DFT results

1. AlLa2 (space group P4/mmm), on the lattice of MgLa2: DFT (PBEsol) product of resistivity and electron mean free path along the c direction 25.72 10⁻¹⁶ Ω m²
2. Ca2Mg3Al (space group R-3m): DFT (PBEsol) product of resistivity and electron mean free path along the c direction 11.20 10⁻¹⁶ Ω m²
3. Sn$_{2}$AgAu$_{2}$ (space group P3m1, #156), lattice parameters set to Pd$_{2}$AgSn$_{2}$ values: r2SCAN meta-GGA (remark: doubtful) product of resistivity and electron mean free path along the c direction 15.01 10⁻¹⁶ Ω m²
4. NbHfO4 (space group I-4m2, tetragonal), under 4 GPa pressure: r2SCAN meta-GGA product of resistivity and electron mean free path along the c direction 135.9 10⁻¹⁶ Ω m²
5. V$_{2}$TiCN$_{2}$ (space group P$\bar{3}$m1, #164), lattice parameters set to TiNb$_{2}$CN$_{2}$ values: r2SCAN meta-GGA product of resistivity and electron mean free path along the c direction 11.72 10⁻¹⁶ Ω m²
6. AuSbSn (space group P4/nmm, #129): DFT (PBEsol) product of resistivity and electron mean free path along the c direction 13.48 10⁻¹⁶ Ω m²
7. YGeS (space group P4/nmm, #129): r2SCAN meta-GGA product of resistivity and electron mean free path along the c direction 160.6 10⁻¹⁶ Ω m²
8. CoZrGe$_{2}$Si$_{2}$ (space group R3m, #160), lattice parameters set to TiCoGe$_{2}$Si$_{2}$ values: r2SCAN meta-GGA product of resistivity and electron mean free path along the c direction 16.16 10⁻¹⁶ Ω m²
9. Ru$_{2}$W (space group P6$_{3}$/mmc, #194): r2SCAN meta-GGA product of resistivity and electron mean free path along the c direction 6.796 10⁻¹⁶ Ω m²